Calculated properties

monoclinic Al$_{4}$As$_{6}$BiGa$_{4}$Sb (Pm, no. 6) was studied in PET-OMAD-S (machine-learned potential), where its E$_{form}$ equals -0.23 eV atom⁻¹. trigonal CrGdO$_{6}$Po (P$\bar{3}$1c, no. 163) was studied in r2SCAN meta-GGA, where its E$_{form}$ equals -2.09 eV atom⁻¹. monoclinic B$_{3}$C$_{2}$K$_{2}$N (C2, no. 5) was studied in r2SCAN+rVV10, where its E$_{form}$ equals -0.36 eV atom⁻¹. Within r2SCAN meta-GGA, rhombohedral As$_{3}$Cu$_{12}$S$_{16}$V (R3c, no. 161) is found to have an E$_{form}$ of -0.39 eV atom⁻¹.